Simulation summary

According to PBEsol, Hf6CN5 (space group C2/m) (-2.4% uniaxial strain along [010], other dimensions held) (remark: doubtful) has an energy relative to the unstrained cell of 11.30 meV/atom.

According to r2SCAN+SOC, Cs3Ag2Cl2Br3 (space group I4/mmm) (+2% uniaxial strain along [110], other dimensions held) has an energy relative to the unstrained cell of 1.637 meV/atom and a uniaxial stress, positive in tension of 0.677 GPa.

At the PET-MAD-S 1.6+D3(BJ) (machine-learned potential) level, epsilon-InSe (space group P-6m2) (-1% uniaxial strain along [0001]) shows an energy relative to the unstrained cell of 0.320 meV/atom and a uniaxial stress, positive in tension of -0.365 GPa.

At the SevenNet-l3i5 (machine-learned potential) level, Be2Al2Si2P5N (space group P1) (-3.6% uniaxial strain along [100], other dimensions held) shows an energy relative to the unstrained cell of 7.387 meV/atom and a uniaxial stress, positive in tension of -4.181 GPa.

According to r2SCAN, γ-Si3N4 (space group Fd-3m) (-1.6% uniaxial strain along [110]) has an energy relative to the unstrained cell of 4.750 meV/atom and a uniaxial stress, positive in tension of -11.21 GPa.

According to r2SCAN, InGaB2N4 (space group I-42m) (+0.8% uniaxial strain along [001]) has an energy relative to the unstrained cell of 0.616 meV/atom and a uniaxial stress, positive in tension of 2.875 GPa.

At the GFN1-xTB (tight binding) level, Ag7Ge (space group Fm-3m) (+0.5% biaxial strain in the (001) plane) shows an energy relative to the unstrained cell of 0.074 meV/atom and a mean in-plane stress, positive in tension of 0.197 GPa.

At the PBEsol level, BeZnGe2As4 (space group I-4) (-0.5% uniaxial strain along [110]) shows an energy relative to the unstrained cell of 0.198 meV/atom and a uniaxial stress, positive in tension of -0.607 GPa.

According to MS2, ScRhAu2 (space group P4/mmm) (-3% uniaxial strain along [110]) (remark: doubtful) has an energy relative to the unstrained cell of 9.772 meV/atom.

At the CHGNet 0.3.0 (machine-learned potential) level, GaAl2P2As (space group P3m1) (+1.5% biaxial strain in the (0001) plane) shows an energy relative to the unstrained cell of 2.210 meV/atom and a mean in-plane stress, positive in tension of 1.090 GPa.

At the WC level, ScAl2N3 (space group I-4m2) (+2% uniaxial strain along [001], other dimensions held) shows an energy relative to the unstrained cell of 3.602 meV/atom and a uniaxial stress, positive in tension of 4.857 GPa.